Simulation summary

DFT-HSE06 run on WS2 (P63/mmc), N migration by the vacancy mechanism, bulk 2H, on S's site, paired with a vacancy of S, charge -1 finished: ΔEm for migration in the (0 0 1) plane = 3.29 eV, energy of the highest saddle point for an impurity jump = 3.29 eV
DFT-r2SCAN run on NaSc(SeO₃)₂ (Pnma) finished: average net Bader charge per Na atom = 0.91 e, average net Bader charge per Sc atom = 2.18 e, average net Bader charge per Se atom = 2.09 e, average net Bader charge per O atom = -1.21 e
DFT-r2SCAN run on Ir2CoSi (Cmcm) finished: average net Bader charge per Ir atom = -0.94 e, average net Bader charge per Co atom = 0.49 e, average net Bader charge per Si atom = 1.39 e
r²SCAN+rVV10 run on CuTe (P3̄m1) finished: unscreened plasma energy of the conduction electrons = 4.68 eV, minimum unscreened plasma energy over polarizations = 2.62 eV, lowest plasmon energy ħω_pl = 2.83 eV, width of the transparency window above the plasmon = 0.00 eV, plasmonic FOM (−Re ε/Im ε) at 633 nm = 1.2, solar absorptance αs (opaque) = 44 %
DFT-r2SCAN run on CuScSeTe (R3m), -4.5% uniaxial strain along [11-20], other dimensions held finished: mean nearest-neighbour distance = 2.527 Å, shortest Se–neighbor distance in the first coordination shell = 2.494 Å, largest Se–ligand distance in the first coordination shell = 2.614 Å
r²SCAN+rVV10 run on C₁₀H₁₂N₂O₃S (P1̄) finished: DOS effective mass md* of the conduction band = 7.5 m0, effective density of states in the conduction band at 300 K = 5.2e+20 cm⁻³, E_CB2 − E_CB1 = 0.09 eV, valence-band hole effective mass = 14 m0, density-of-states mass md* for holes = 12 m0, effective density of states in the valence band at 300 K = 1.1e+21 cm⁻³
DFT-PBEsol run on TiNi₄Ga (Cmmm) (remark: without LO-TO splitting) finished: highest-frequency Γ mode without LO–TO splitting = 419 cm-1
DFT-r2SCAN run on HfTiIrCu (F4̄3m) finished: magnetic moment per atom = 0.02 μ_B/atom
r²SCAN+rVV10 run on GeSbTe₃ (P2₁/m) finished: E_form = -0.06 eV atom⁻¹
DFT-r2SCAN run on Sr₂Cu₂Si (C2/c) finished: shear modulus G = 22.9 GPa, modulus of elasticity = 58.5 GPa, Poisson's ratio (μ) = 0.28, volumetric mass density = 4.82 g/cc, B = 42.2 GPa, universal elastic anisotropy (AU) = 0.98
r²SCAN with HSE06 band edges run on La₂Ti₂O₇ (P2₁), fluorine substitutional on oxygen (F_O), site 2a at 0.4 0.76 0.06, in the growth that favours it most (remark: further charges may be stable) finished: charge-state +1 formation energy (EF at the VB maximum) = -3.64 eV, charge-state 0 formation energy (EF at the VB maximum) = 0.35 eV
DFT-r2SCAN run on Ca₂Pt₂AsP (Pmc2₁) finished: partial DOS of Ca 3d states at EF per eV and Ca atom = 0.063, partial DOS of Pt 5d states at EF per eV and Pt atom = 0.057, partial DOS of As 4s states at EF per eV and As atom = 0.007, partial DOS of As 4p states at EF per eV and As atom = 0.038, partial DOS of P 3p states at EF per eV and P atom = 0.083
DFT-r2SCAN run on Ag₅Au (Amm2) finished: bulk modulus = 110 GPa
r²SCAN+rVV10 run on CsPSeS₂ (Immm), at 300 K finished: κ_lat (a axis) = 1.1 W/(m·K), phonon thermal conductivity along b = 0.42 W/(m·K), lattice thermal conductivity along [001] = 0.63 W/(m·K)
r²SCAN+rVV10 run on La₂AsS (P4/mmm) finished: EF-referenced center of mass of the occupied As 4p partial DOS = -2.63 eV, n(S 3p) per atom summed over filled states = 4.6, EF-referenced center of mass of the occupied S 3p partial DOS = -4.39 eV
DFT-r2SCAN run on La₂RhAu₃Zn₄ (P4̄m2) finished: maximum ρλ over the transport axes = 21.2 ×10⁻¹⁶ Ω m²
DFT-r2SCAN run on NaSrCuS₂ (P2/c) finished: average QTAIM atomic volume of Na = 9.1 Å^3, average QTAIM atomic volume of Sr = 19.5 Å^3, average QTAIM atomic volume of Cu = 20.6 Å^3, average QTAIM atomic volume of S = 34.1 Å^3
DFT-r2SCAN run on Ni₁₄CuAs (Amm2) finished: n(Ni 3d) per atom summed over filled states = 8.8, EF-referenced center of mass of the occupied Ni 3d partial DOS = -2.26 eV, n(Cu 3d) per atom summed over filled states = 9.7, EF-referenced center of mass of the occupied Cu 3d partial DOS = -3.33 eV, n(As 4s) per atom summed over filled states = 1.7, EF-referenced center of mass of the occupied As 4s partial DOS = -12.72 eV
DFT-r2SCAN run on Ti4ZnSbN2 (P-6m2) finished: DOS at EF with SOC = 0.67 per eV per atom
DFT-r2SCAN run on Zn2SnSiAs4 (I-42m) finished: high-frequency dielectric constant = 13.0, ε_ionic = 1.98, n = 3.60, birefringence = 0.085, reflectivity below the band gap = 0.319, electronic contribution to the polarizability = 35.5 Å³ per formula unit
DFT-PBEsol run on Sn₃InO (Pm3̄m) finished: E_form = -0.31 eV atom⁻¹
MACE-MPA-0 (machine-learned potential) run on DyY3Ni2Ge6 (P6/mmm) finished: E_form = -0.76 eV atom⁻¹
r²SCAN+rVV10 run on Fm-3m Li2Te(111) on C2/m MnPS3(001) finished: ideal work of separation = 0.23 J m⁻², shortest interatomic distance across the interface = 2.79 Å, interfacial dipole energy = 0.07 eV
DFT-PBEsol run on Ti₂Al (Immm) finished: electron-phonon resistivity at 300 K = 24.2 micro-ohm cm
HSE06 with spin–orbit coupling run on alpha-V2O5 (Pmmn), holes finished: Seebeck coefficient at 900 K and a carrier concentration of 1e+18 cm⁻³ = 840 μV K⁻¹, Seebeck coefficient at 900 K and a carrier concentration of 1e+21 cm⁻³ = 251 μV K⁻¹
DFT-r2SCAN run on Ba(N3)2 (P21/m) finished: specific heat at constant volume at 298 K = 0.541 J g⁻¹ K⁻¹
r²SCAN with HSE06 band edges run on HfIr3 on ZnO(10-10) (remark: this method failed its lab check) finished: Schottky barrier height for electrons = -0.04 eV, Schottky barrier height for holes = 2.54 eV
r²SCAN+rVV10 run on Cs₃Pm₂TmTe₆ (C2/m) finished: energy offset between the first and second valence bands = 0.00 eV
r²SCAN+rVV10 run on Sr4P2Se (Fd-3m), at 600 K finished: κ_lat = 1.7 W/(m·K), kL (no isotope scattering) = 1.7 W/(m·K), κ_lat (grain size 100 nm) = 1.3 W/(m·K), lattice thermal diffusivity (D_lat) = 1.5 mm²/s, constant-volume volumetric heat capacity ρc_v = 1.11 MJ/(m³ K), anharmonic phonon linewidth as a percentage of phonon frequency (weighted by heat capacity) = 3.0
DFT (LDA) run on Ru2MnGa (Fm-3m), on the lattice of Co2MnGa finished: N(E) within ~0.2 eV of EF = 0.259 states/eV per atom, average vF = 3.921 10⁵ m/s, spin polarisation in the vicinity of the Fermi level = 43.20 %, maximum spin magnetic moment on a single atom = 2.130 Bohr magnetons
DFT (LDA) run on alpha-CdSO4 (Pmn21) finished: computed band gap = 3.15 eV
DFT-r2SCAN run on In₃AsP₂ (Cc), (010) surface plane finished: surface ionization potential (IP) = 5.30 eV